{"compound": "Y12BiIn11S36", "space_group": "Pm", "method": "HSE06+D3", "calculated band gap [eV]": 2.51}
{"compound": "In2Te", "space_group": "P-3m1", "method": "HSE06+D3", "volume [Å³ per atom]": 28.6}
{"compound": "SrSn2P2", "space_group": "R-3m", "method": "HSE06", "calculated least direct gap [eV]": 0.23, "density [g/cm³]": 4.93, "energy above competing phases [meV/atom]": 0}
{"compound": "CsOsRhP2", "space_group": "I-4m2", "method": "r2SCAN", "field gradient Vzz (Cs) [×10²¹ V/m²]": -10.1, "field gradient's asymmetry (Cs)": 0.00, "quadrupole coupling size (Cs) [MHz]": 0.834, "highest NQR line (Cs) [MHz]": 0.179, "field gradient Vzz (Rh) [×10²¹ V/m²]": 6.14, "field gradient's asymmetry (Rh)": 0.00}
{"compound": "BaSc2Si3O10", "space_group": "P21/m", "system": "substitutional potassium impurity at the barium site (K_Ba), optimal growth conditions for forming the defect", "method": "r2SCAN with HSE06 band edges", "remark": "further charges may be stable", "formation energy with Fermi level in mid gap [eV]": -0.49}
{"compound": "Li2Fe2Cl7", "space_group": "C2/m", "method": "r2SCAN+U+rVV10", "distance to the next valence band of its spin [eV]": 1.24}
{"compound": "In2GaNSb2", "space_group": "P3m1", "method": "r2SCAN", "formation energy [eV per atom]": 0.11}
{"compound": "BiGaSe3", "space_group": "Ama2", "method": "r2SCAN+rVV10", "field gradient Vzz (Bi) [×10²¹ V/m²]": 3.01, "field gradient's asymmetry (Bi)": 0.64, "quadrupole coupling size (Bi) [MHz]": 30.7, "highest NQR line (Bi) [MHz]": 4.95, "field gradient Vzz (Ga) [×10²¹ V/m²]": -5.74, "field gradient's asymmetry (Ga)": 0.28}
{"compound": "HfZr3O8", "space_group": "P1", "system": "at 300 K", "method": "r2SCAN", "lattice thermal conductivity (a) [W/(m K)]": 7.8, "lattice thermal conductivity (b) [W/(m K)]": 8.8, "lattice thermal conductivity (c) [W/(m K)]": 7.8}
{"compound": "Sc3Co8In", "space_group": "P3m1", "method": "r2SCAN with spin–orbit coupling", "magnetic anisotropy constant [MJ/m³]": 1.00, "magnetic anisotropy energy [meV per magnetic atom]": 0.13, "magnetic anisotropy field [T]": 3.2, "magnetic hardness parameter": 1.43, "bound on the energy product [kJ/m³]": 122, "spin magnetisation [T]": 0.78}
{"compound": "ordered Cd0.5Zn0.5Se", "space_group": "I-42d", "system": "interstitial cadmium (Cd_i)", "method": "r2SCAN+rVV10 with HSE06 band edges", "remark": "further charges may be stable", "transition level above valence band (+2/+1) [eV]": 1.69, "transition level below conduction band (+2/+1) [eV]": 0.21}
{"compound": "BaAuGaGe2", "space_group": "I-4m2", "method": "r2SCAN", "interband ε2 (0.5 eV)": 69, "interband ε2 (0.75 eV)": 39, "interband ε2 (1 eV)": 19, "interband ε2 (1.25 eV)": 24, "interband ε2 (1.5 eV)": 23, "interband ε2 (2 eV)": 24}
{"compound": "Ho2Pd2In", "space_group": "P4/mbm", "method": "r2SCAN", "volume [Å³ per atom]": 21.4}
{"compound": "Cu3Nb(PO4)4", "space_group": "Pm", "method": "r2SCAN", "mean Bader charge (Cu) [e]": 1.42, "mean Bader charge (Nb) [e]": 2.92, "mean Bader charge (P) [e]": 3.86, "mean Bader charge (O) [e]": -1.41}
{"compound": "Rb2CeSc2S6", "space_group": "C2/m", "system": "at a temperature of 300 K", "method": "r2SCAN+rVV10", "lattice thermal conductivity within one 100 nm grain (a) [W/(m K)]": 1.9, "lattice thermal conductivity within one 100 nm grain (b) [W/(m K)]": 1.9, "lattice thermal conductivity within one 100 nm grain (c) [W/(m K)]": 1.1}
{"compound": "BeZnSn2As4", "space_group": "I-42m", "method": "r2SCAN", "static dielectric constant": 14.6}
{"compound": "KSrPS4(210) surface", "space_group": "Pnma", "system": "K-terminated, with S beneath, from the bulk band edges", "method": "HSE06", "surface electron affinity [eV]": 1.92}
{"compound": "Ca4Au3Al", "space_group": "Pmm2", "method": "r2SCAN", "shear modulus [GPa]": 18.2, "Young's modulus [GPa]": 48.4, "Poisson ratio": 0.33, "density [g/cm³]": 6.24, "hydrostatic bulk modulus [GPa]": 45.5, "universal anisotropy index": 0.69}
{"compound": "Hf6Ga2Si", "space_group": "P4/mmm", "method": "r2SCAN", "formation energy [eV per atom]": 0.03}
{"compound": "Pd2AgCu3(101) surface", "space_group": "P4/mmm", "system": "11.4 Å thin film", "method": "r2SCAN+rVV10+SOC", "work function [eV]": 4.61}
{"compound": "ordered ScPt5Si0.5Ge0.5", "space_group": "I4/mmm", "method": "HSE06", "density of states within about 0.4 eV of the Fermi level [states/eV per atom]": 0.257}
{"compound": "Sr3CoNbN4", "space_group": "P-1", "method": "r2SCAN", "formation energy [eV per atom]": -1.01}
{"compound": "BaPdZn2(11-20) surface", "space_group": "R3m", "system": "6.6 Å thin film", "method": "PBEsol", "density of states within about 0.2 eV of the Fermi level [states/eV per atom]": 0.545}
{"compound": "Zr3Co/gallium nitride (0001) stack", "method": "r2SCAN", "interface energy [J/m²]": -1.24}